the study of a defect (r²SCAN, against HSE06's band edges, with one trapped carrier's self-interaction removed) predicts that H_i in In2WO6 (No. 19) has a formation energy of the defect with the Fermi level at mid-gap, under growth conditions that favour it of -0.73 eV.

the study of a defect (r²SCAN, against HSE06's band edges, with one trapped carrier's self-interaction removed) predicts that P_S in MgCdBe2S4 (No. 7) has a formation energy of the defect with the Fermi level at mid-gap, under growth conditions that favour it of 1.01 eV.

the study of a defect (r²SCAN+rVV10, against HSE06's band edges) gives P_S in (As4S5)(S8)3 (No. 1) a formation energy of the defect with the Fermi level at mid-gap, under growth conditions that favour it of 1.79 eV.

the study of a defect (r²SCAN, against HSE06's band edges, with one trapped carrier's self-interaction removed) predicts that interstitial Na in GaAl7O12 (R-3) has a formation energy of the defect with the Fermi level at mid-gap, under growth conditions that favour it of 4.03 eV and an interstitial E_f at EF = Eg/2 (elemental chemical potential) of 2.69 eV.

the study of a defect (r²SCAN, against HSE06's band edges) gives Cu_i in BeSiN2 (No. 92) a formation energy of the defect with the Fermi level at mid-gap, under growth conditions that favour it of 4.78 eV and a copper interstitial defect formation energy relative to the pure element, with the Fermi level at midgap of 4.78 eV.

the study of a defect (r²SCAN, against HSE06's band edges) predicts that As_Se in Ag2MgSiSe3S (No. 8) has a formation energy of the defect with the Fermi level at mid-gap, under growth conditions that favour it of 0.96 eV.

the study of a defect (r²SCAN+rVV10, against HSE06's band edges) predicts that interstitial Co in Sn3GeTe4 (R3m) has a formation energy of the defect with the Fermi level at mid-gap, under growth conditions that favour it of 1.99 eV and an interstitial E_f at EF = Eg/2 (elemental chemical potential) of 1.53 eV.

the study of a defect (r²SCAN+rVV10, against HSE06's band edges, with one trapped carrier's self-interaction removed) gives S_Cl in Ag2HfI2Cl4 (No. 13) a formation energy of the defect with the Fermi level at mid-gap, under growth conditions that favour it of -0.16 eV.

the study of a defect (r²SCAN+rVV10, against HSE06's band edges, with one trapped carrier's self-interaction removed) gives Be_Al in AlSiCN (No. 156) a formation energy of the defect with the Fermi level at mid-gap, under growth conditions that favour it of 0.59 eV.

the study of a defect (r²SCAN, against HSE06's band edges) gives Mg_i in CaBi2O6 (No. 162) a formation energy of the defect with the Fermi level at mid-gap, under growth conditions that favour it of -0.70 eV and an interstitial E_f at EF = Eg/2 (elemental chemical potential) of -6.68 eV.

the study of a defect (r²SCAN, against HSE06's band edges) gives Se_i in YAl2N3 (No. 36) a formation energy of the defect with the Fermi level at mid-gap, under growth conditions that favour it of 6.21 eV and an interstitial E_f at EF = Eg/2 (elemental chemical potential) of 4.41 eV.

the study of a defect (r²SCAN+rVV10, against HSE06's band edges) gives Ti on Ga's site in AgGaTeS (Cc) a formation energy of the defect with the Fermi level at mid-gap, under growth conditions that favour it of 1.41 eV.

the study of a defect (r²SCAN, against HSE06's band edges) gives interstitial F in rock-salt ZnO (Fm-3m) a formation energy of the defect with the Fermi level at mid-gap, under growth conditions that favour it of 2.90 eV and a fluorine interstitial defect formation energy relative to the pure element, with the Fermi level at midgap of 0.00 eV.

the study of a defect (r²SCAN, against HSE06's band edges) gives N_i in MgHgSi2P4 (No. 82) a formation energy of the defect with the Fermi level at mid-gap, under growth conditions that favour it of 3.18 eV and an interstitial E_f at EF = Eg/2 (elemental chemical potential) of 1.17 eV.

the study of a defect (r²SCAN, against HSE06's band edges) gives Ni_i in A-type Dy2O3 a formation energy of the defect with the Fermi level at mid-gap, under growth conditions that favour it of 3.58 eV and an interstitial E_f at EF = Eg/2 (elemental chemical potential) of 3.58 eV.

the study of a defect (r²SCAN+rVV10, against HSE06's band edges) gives S_P in ZnSnP2 (No. 157) a formation energy of the defect with the Fermi level at mid-gap, under growth conditions that favour it of -0.34 eV.